{"formula": "1L ZrS₂ with a SiO₂(101) (P4₁2₁2) overlayer", "xc": "r2SCAN+rVV10", "remark": "an idealized interface; this method failed its lab check", "clamped-ion inverse interface capacitance [m²/F]": 3.1, "added EOT (electronic response only) [Å]": 1.1}
{"formula": "RuO₂(110) with an AlN(101̄0) overlayer", "xc": "r2SCAN+rVV10", "remark": "an idealized interface; this method failed its lab check", "clamped-ion inverse interface capacitance [m²/F]": 0.5, "added EOT (electronic response only) [Å]": 0.2}